With r2SCAN with HSE06 band edges, we obtain for an oxygen vacancy defect in Li2Mg2(SO4)3 (space group Pbcn) (8d site (0.18, 0.17, 0.74), growth conditions most favorable to the defect) (remark: further charges may be stable) a formation energy for EF in the middle of the band gap of 1.18 eV.
With HSE06, we obtain for half-Heusler ScPtSb a computed minimum direct energy gap of 1.292 eV.
Calculations on the (11-2) facet of CsTa(PO4)2 (space group C2/m) (terminated by 2 O, with O beneath) with r²SCAN yield an offset of occupied surface levels above the VB edge of 1.11 eV and an isotropic part of the surface stress tensor (positive for tension) of 0.4 N/m.
Calculations on positive charge carriers (holes) in ZnSnO2 (space group C2/m) with HSE06 + spin-orbit coupling yield a S (600 K, doping 1e+18 cm⁻³) of 755 uV/K, a S (600 K, doping 1e+19 cm⁻³) of 557 uV/K, a S (600 K, doping 1e+20 cm⁻³) of 358 uV/K and a S (600 K, doping 1e+21 cm⁻³) of 161 uV/K.
Calculations on CsHgCl3 (space group Pnma) with r²SCAN yield a magnetization M of 0.00 Bohr magnetons per atom.
Calculations on double perovskite Sr2CrSbO6 (space group I4/m) with r2SCAN+U yield a volume of 12.2 Å³/atom.
Calculations on Sc7Sn3N2 (space group Cmmm) with r²SCAN yield a magnetic polarization J of 0.042 T and a spin polarization at the Fermi level of 15 %.
With r²SCAN, we obtain for Bi2NiCoO6 (space group P2_1/c) a m(Ni) of 1.52 μB and a m(Co) of -0.13 μB.
With LDA, we obtain for Al3N2P (space group Imm2) (biaxially strained by -0.8% in the (001) plane) a computed VBM–CBM gap of 0.00 eV.
With r2SCAN+rVV10, we obtain for La6GeSe3S2 (space group C2/m) a centre of gravity of the occupied Ge 4p states with respect to the Fermi energy of -1.50 eV, a 4p-projected electron count per Se site in the occupied bands of 4.5, a centre of gravity of the occupied Se 4p states with respect to the Fermi energy of -4.19 eV, a 3p-projected electron count per S site in the occupied bands of 4.5 and a centre of gravity of the occupied S 3p states with respect to the Fermi energy of -4.63 eV.
With r2SCAN+U, we obtain for PbFe3(PO4)(SO4)(OH)6 (space group R3m) (at 300 K) a v_median of heat-carrying phonons of 2.0 km/s.
With r²SCAN, we obtain for Mg16InAl12 (space group Cm) a B0 of 54 GPa.
With r2SCAN+rVV10 with HSE06 band edges, we obtain for a HgCdTe2(100) [P-4m2] [zincblende (110)]/Al2O3(01-12) [R-3c] stack a ΔEv (film relative to the substrate) of 3.18 eV and a ΔEc (film relative to the substrate) of -4.58 eV.
Calculations on SrYCuSe2S (space group Cmcm) with r²SCAN yield a one-dimensional r.m.s. amplitude of vibration of strontium atoms at 298 K of 0.113 Å, a one-dimensional r.m.s. amplitude of vibration of yttrium atoms at 298 K of 0.087 Å, a one-dimensional r.m.s. amplitude of vibration of copper atoms at 298 K of 0.118 Å, a one-dimensional r.m.s. amplitude of vibration of selenium atoms at 298 K of 0.092 Å and a one-dimensional r.m.s. amplitude of vibration of sulfur atoms at 298 K of 0.087 Å.
With r2SCAN+U, we obtain for ZnFeRhO4 (space group Imma) an rms vibrational amplitude of Zn in the a direction at 298 K of 0.075 Å, an rms displacement of Zn along the b axis at 298 K of 0.073 Å, a Zn c-axis RMS displacement at 298 K of 0.076 Å, an rms vibrational amplitude of Fe in the a direction at 298 K of 0.065 Å, an rms displacement of Fe along the b axis at 298 K of 0.076 Å and a Fe c-axis RMS displacement at 298 K of 0.073 Å.
With r²SCAN, we obtain for a crystalline Os gate electrode on a-Al2O3, interfacial oxygen 4.5 nm⁻² (remark: a learned potential made the glass; this method failed its lab check) an effective work function of the metal on the dielectric of 5.537 eV.